First-principles data

Ti3ZrSi8 (Amm2); GGA-PBEsol; volume of the conventional unit cell 353.2 Å³; number of formula units Z 2; volume per atom 14.72 Å³
Sc2Co (I4/mcm); PET-OMat-S (machine-learned potential); volume of the conventional unit cell (12 atoms) 224.6 Å³
Al2TaTi (P4/mmm); GGA-PBE; volume of the conventional unit cell 65.59 Å³; number of formula units Z 1
CdSr2Sb2 (Cmc21); HSE; volume of the conventional unit cell 681.6 Å³; number of atoms in the cell 20